First-principles data

r2SCAN+U+rVV10 gives the sodium titanium chloride Na$_{5}$TiCl$_{8}$ [Cmmm] a Ti atomic magnetic moment μ(Ti) of 0.84 μ_B.

r2SCAN and r2SCAN+rVV10 predicts that cadmium hydroxide chloride [P6$_{3}$mc] has a highest LO frequency of the IR-active modes of 3717 cm^-1.